Computed values

## monoclinic Zr₅Pt (Cm)
r2SCAN meta-GGA results
states at Fermi level with spin-orbit coupling: 1.18 per eV per atom
cohesive energy with spin-orbit coupling: 5.85 eV/atom

## orthorhombic SrMgAuZn₂ (Imm2)
r2SCAN meta-GGA results
states at Fermi level with spin-orbit coupling: 0.52 per eV per atom

## monoclinic NdPdScTe₃ (P2₁/m)
r²SCAN+rVV10 results
states at Fermi level with spin-orbit coupling: 0.06 per eV per atom

## Ag3PuI2F6 (C2/m)
r2SCAN meta-GGA results
states at Fermi level with spin-orbit coupling: 0.44 per eV per atom

## orthorhombic Pd₈Bi₄Se (Pmm2)
r2SCAN meta-GGA results
states at Fermi level with spin-orbit coupling: 0.66 per eV per atom

## Tl2Cu2CrSe4 (C2/m)
r2SCAN meta-GGA results
states at Fermi level with spin-orbit coupling: 0.36 per eV per atom

## monoclinic Co₇Ni₂Ir (C2/m)
r2SCAN meta-GGA results
states at Fermi level with spin-orbit coupling: 0.99 per eV per atom
cohesive energy with spin-orbit coupling: 4.75 eV/atom

## Zr6Pt2P (P-62m)
r2SCAN meta-GGA results
states at Fermi level with spin-orbit coupling: 0.88 per eV per atom
cohesive energy with spin-orbit coupling: 6.14 eV/atom